compound & space group & case & method & remark & result \\
\hline
Rb2Cu2TiS4 & P42/mcm & Er on Cu's site & r²SCAN with HSE06 band edges & further charges may be stable & zero phonon line (hole capture at charge 0) 1.44 eV; relaxation energy (hole capture at charge 0) 0.24 eV; mean phonon energy (hole capture at charge 0) 34 meV; lower bound on the Huang Rhys factor (hole capture at charge 0) 7.2; classical barrier to nonradiative capture (hole capture at charge 0) 1.46 eV; emission peak if radiative (hole capture at charge 0) 1.19 eV \\
padmaite (BiPdSe) & - & - & DFT-r2SCAN & - & energy of formation -0.40 eV/atom \\